{"formula": "IrNi4Sc", "sg": "No. 216", "xc": "r²SCAN", "⟨μ_spin(Ni)⟩ including induced moments [Bohr magnetons]": 0.49, "⟨μ_spin(Ir)⟩ including induced moments [Bohr magnetons]": 0.36}
{"formula": "BeSe", "sg": "P4/nmm", "xc": "r²SCAN with spin–orbit coupling", "r2SCAN-calculated gap including spin-orbit effects [eV]": 3.05, "observed": "BeSe (adamantine, F-43m): band gap 4.3 eV (300 K)"}
{"formula": "ordered inverse spinel magnesium orthotitanate", "case": "V_Mg, site 4a at 0 0.25 0", "xc": "r²SCAN with HSE06 band edges", "ZPL (e⁻ capture at q = -1) [eV]": 3.37, "E_rel (e⁻ capture at q = -1) [eV]": 1.53, "mean phonon energy E_ph for capture of an electron by the -1 charge state [meV]": 58, "Huang–Rhys factor (lower bound) for electron capture in the -1 charge state": 26.4, "classical nonradiative multiphonon (NMP) barrier for electron capture in charge state -1 [eV]": 0.56, "peak emission energy E_em for electron capture at charge -1 (if radiative) [eV]": 1.84}
{"formula": "rucklidgeite (Bi2PbTe4)", "sg": "No. 166", "xc": "r²SCAN+rVV10", "volume [Å^3/atom]": 34.8}